DFT results

crystal	symmetry	functional	remark	total spin moment per formula unit [μB]
MnIr5V2	Amm2, No. 38	PBEsol	another spin order may be lower	1.50
PtNi7	P-6m2	LDA	another spin order may be lower	4.76
double perovskite MoCoBa2O6	-	r2SCAN+rVV10	other calculations of this phase find no net moment	3.0
Ag3VF7	Cm	r²SCAN	another spin order may be lower	1.00
CrCu2O4	I4_1/amd, No. 141	PBE	-	0.00
Cd6Cs4S9	P-1, No. 2	r²SCAN	-	0.00
VMnCuO6	P3, No. 143	r²SCAN	-	1.00
Ni5FeCo4	P4/mmm	SOGGA	another spin order may be lower	12.65
hexagonal Mn5Si3	-	vdW-DF2	-	11.7
cubic silver oxide	Pn-3m, No. 224	r²SCAN	-	0.00
Fe2Si (diiron silicide)	P-3m1, No. 164	r²SCAN	doubtful; other calculations of this phase find no net moment	2.00
IrFe2YB2	R-3m, No. 166	r²SCAN	-	0.00
Heusler SnTiPd2	Fm-3m, No. 225	HSE06	-	0.23
YZrAs2	P63/mmc	r²SCAN	-	0.00
Mo2O3 (molybdenum(III) oxide)	R-3c, No. 167	r²SCAN	-	0.00
IrMg2	I4/mmm, No. 139	rev-vdW-DF2	-	0.00
Fe11O16	Pm, No. 6	r2SCAN+U	-	24.00
Ga32NiAs32	R3m, No. 160	r²SCAN	-	0.00
MnAs2O6	P-31m, No. 162	r²SCAN	-	0.00
Sn15ZnPt16Mg32	Fmm2, No. 42	r²SCAN	-	0.00
Be3Ru2Co	P6_3/mmc, No. 194	r²SCAN	-	0.27
Ni4Hf3Sb4	I-42m, No. 121	r²SCAN	-	0.00
PuNaK2O5	Immm, No. 71	r2SCAN+U	-	0.00
Ga16PtNi7S32	C2/m, No. 12	r2SCAN+U+rVV10	-	0.00
Pb2Pd3As	Cmc2_1, No. 36	r²SCAN	-	0.00
MgMo2O7 (magnesium dimolybdate)	R-3, No. 148	r²SCAN	-	0.00
OsBa2H6	P-3m1, No. 164	PBE	-	0.00
CoKF4	Pmm2, No. 25	HSE06	-	0.67
tetragonal copper manganese arsenide	P4/nmm, No. 129	PBE	-	0.00
Zn12As7Te2	P1, No. 1	r²SCAN	-	0.00
Zn4Cd4Mg8TeS15	Cm, No. 8	r2SCANh	-	0.00
GaNiY2Ge5	Amm2, No. 38	r²SCAN	-	0.00